Compound; Space group; Functional; Result
ThPaN3; Pnma; DFT-r2SCAN; "6d orbital population per Th atom (occupied states) 1.7; barycentre of the filled part of the Th 6d band referenced to the valence band edge E_v -2.66 eV; 5f orbital population per Th atom (occupied states) 0.6; barycentre of the filled part of the Th 5f band referenced to the valence band edge E_v -1.74 eV; 6d orbital population per Pa atom (occupied states) 1.9; barycentre of the filled part of the Pa 6d band referenced to the valence band edge E_v -2.96 eV"
monoclinic C₁₅H₆F₄Hg₂N₂O; P2₁; r2SCAN+rVV10; "5d orbital population per Hg atom (occupied states) 9.8; barycentre of the filled part of the Hg 5d band referenced to the valence band edge E_v -5.75 eV; 2p orbital population per C atom (occupied states) 2.7; barycentre of the filled part of the C 2p band referenced to the valence band edge E_v -4.48 eV; 2p orbital population per O atom (occupied states) 4.6; barycentre of the filled part of the O 2p band referenced to the valence band edge E_v -3.23 eV"